{"compound": "Tl3Ca7N2", "space_group": "Cmmm", "method": "r2SCAN meta-GGA", "shear modulus [GPa]": 33, "elastic modulus [GPa]": 80}
{"compound": "Al5AuPtSr", "space_group": "Imm2", "method": "r2SCAN meta-GGA", "shear modulus [GPa]": 55.4, "elastic modulus [GPa]": 138, "Poisson's ratio ν": 0.24, "crystal density [g cm⁻³]": 6.63, "inverse volume compressibility [GPa]": 89.6, "universal anisotropic index": 0.06}
{"compound": "Ca4Sb2Te", "space_group": "I-42d", "method": "r²SCAN+rVV10", "shear modulus [GPa]": 26.7, "elastic modulus [GPa]": 66.2, "Poisson's ratio ν": 0.24, "crystal density [g cm⁻³]": 4.20, "inverse volume compressibility [GPa]": 42.4, "universal anisotropic index": 0.17}
{"compound": "Al9Sc2Y", "space_group": "P4/mmm", "method": "r2SCAN meta-GGA", "shear modulus [GPa]": 76.3, "elastic modulus [GPa]": 178, "Poisson's ratio ν": 0.17, "crystal density [g cm⁻³]": 3.29, "inverse volume compressibility [GPa]": 89.5, "universal anisotropic index": 0.00}
{"compound": "ordered Hf0.75Ti0.25Fe", "space_group": "P4/mmm", "method": "r2SCAN meta-GGA", "shear modulus [GPa]": 92.2, "elastic modulus [GPa]": 234, "Poisson's ratio ν": 0.27, "crystal density [g cm⁻³]": 11.4, "inverse volume compressibility [GPa]": 167, "universal anisotropic index": 0.37}
{"compound": "Mg14TiCu", "space_group": "P-6m2", "method": "r2SCAN meta-GGA", "shear modulus [GPa]": 25.1, "elastic modulus [GPa]": 63.5, "Poisson's ratio ν": 0.26, "crystal density [g cm⁻³]": 2.22, "inverse volume compressibility [GPa]": 44.8, "universal anisotropic index": 0.49}
{"compound": "SnCrO2", "space_group": "P6_3/mmc", "method": "r²SCAN+U", "shear modulus [GPa]": 66.0, "elastic modulus [GPa]": 173, "Poisson's ratio ν": 0.31, "crystal density [g cm⁻³]": 6.33, "inverse volume compressibility [GPa]": 149, "universal anisotropic index": 1.6}
{"compound": "NbMg2N3", "space_group": "Cmc2_1", "method": "r2SCAN meta-GGA", "shear modulus [GPa]": 52.1, "elastic modulus [GPa]": 137, "Poisson's ratio ν": 0.32, "crystal density [g cm⁻³]": 3.86, "inverse volume compressibility [GPa]": 118, "universal anisotropic index": 1.3}